DFT results

PET-OMAD-S+D3(BJ) (machine-learned potential) gives the (100) surface of InGaP2 (Pmn21) (6.1 Å film) a surface energy γ of 0.98 J/m^2.
r2SCAN meta-GGA predicts that Sr2BiSbO6 (#14) has a DOS effective mass of electrons mde of 0.48 m₀, a minimum directional electron effective mass of 0.40 m₀, a maximum directional electron effective mass of 0.57 m₀, an energy separation to the next conduction band at the CBM of 0.11 eV, a density of states effective mass of holes mdh of 2.56 m₀ and a hole effective mass in the lightest direction of 0.80 m₀.
GW (G₀W₀@PBEsol) predicts that A-type yttrium sesquioxide has a theoretical bandgap of 5.91 eV. In the lab, Y2O3 (cubic, Ia-3) shows a band gap of 5.6 eV.
r2SCAN meta-GGA predicts that LiCaAs (#62) has an enthalpy of formation of -1.23 eV atom⁻¹.
r2SCAN meta-GGA gives K4MgI6 (#229) an electronic dielectric permittivity εel (r2SCAN meta-GGA) of 2.86.
PET-OMAD-S (machine-learned potential) predicts that Ti2RuCu (#99) has a lowest ω_opt(Γ) (< 0 if imaginary) of 151.0 cm⁻¹.
r²SCAN+rVV10 gives perovskite NaCoF3 a ρ of 4.04 g/cm^3, an energy above the lowest-energy combination of other phases of -12 meV/atom and an atomization energy per atom of 4.33 eV atom⁻¹.
HSE06 hybrid DFT predicts that a neutral interstitial H atom in zinc-blende indium monophosphide (#216) (supercell size: 32 atoms) (remark: doubtful: differences from other cells or methods may come from unequal k-meshes, smearings or other settings) has a theoretical largest Eg near the Fermi energy of 0.986 eV, a cell spin magnetic moment of 0.998 μB and a maximum spin magnetic moment on a single atom of 0.035 μB. When undoped InP (F-43m) is measured, the band gap is 1.34 eV (298 K).